First-principles data

According to BEEF-vdW, Rh3NiGa2 (P-3m1) has a net magnetic moment of 1.43 μB per formula unit.